DFT results

With r2SCAN, we obtain for 550 °C-grown GaAs + 50% GaSb alloy (anion share 0.3, Zn dopant at 10^19.5 atoms/cm³) a log10 of the hole concentration in cm⁻³ of 19.50, an acceptor level above the valence band maximum of 0.0164 eV and a μ − μ_sat of -0.350 eV.
Calculations on ordered Hf0.5Zr0.5C in No. 129 with WC yield an average DOS within approximately ±0.2 eV of the Fermi level of 0.144 states/eV per atom.